DFT results

## Ta2O5 in #55, hole transport
HSE06+SOC results
remark: The holes are so heavy that they may hop rather than move in bands, which the calculation assumes
Seebeck coefficient S at T = 900 K and doping concentration 1e+18 cm⁻³: 827 uV/K
Seebeck coefficient S at T = 900 K and doping concentration 1e+19 cm⁻³: 628 uV/K
Seebeck coefficient S at T = 900 K and doping concentration 1e+20 cm⁻³: 430 uV/K
Seebeck coefficient S at T = 900 K and doping concentration 1e+21 cm⁻³: 232 uV/K

## PrRe2Si2 in Imma
r²SCAN results
remark: 4f levels left out
calculated band gap Eg: 0.00 eV

## skutterudite IrSb3, hole transport
r2SCAN+SOC results
remark: The undoped crystal's own electrons and holes change the coefficient by 10 μV/K or more up to 10¹⁸ per cm³ at 600 K and up to 10¹⁸ at 900 K, and the second set's often at heavier doping and lower temperature too. Those values hang on the gap, and on giving electrons and holes the same relaxation time. HSE06 gives these bands a gap of 0.70 eV
maximum PF/τ at 900 K with a Seebeck coefficient of at least 100 μV/K in magnitude: 5.6 ×10¹⁰ W/(m K² s)

## ilmenite TiFeO3
MACE-MPA-0 (machine-learned potential) results
softest optical mode frequency at q = 0 (negative if unstable): 128.1 1/cm

## ordered YNi2In0.5Ga1.5 in #115
r²SCAN results
avg. Bader charge (Y): 1.76 e
avg. Bader charge (Ni): -0.71 e
avg. Bader charge (In): 0.00 e
avg. Bader charge (Ga): -0.23 e

## Ba2HoRuO6 in #225
r²SCAN results
me*: 0.86 m0

## Ca2TiO4 in #62, hole transport
r2SCAN+SOC results
maximum power factor per unit relaxation time (PF/τ) at 300 K: 8.9 ×10¹⁰ W/(m K² s)
maximum power factor per unit relaxation time (PF/τ) at 600 K: 12 ×10¹⁰ W/(m K² s)
maximum power factor per unit relaxation time (PF/τ) at 900 K: 14 ×10¹⁰ W/(m K² s)

## R-3m CsICl2 (01-12) grown on I-42d CuGaSe2 (101)
r2SCAN+rVV10 results
separation work: 0.365 J/m^2
minimum interfacial distance: 2.23 Å
interface dipole: 0.245 eV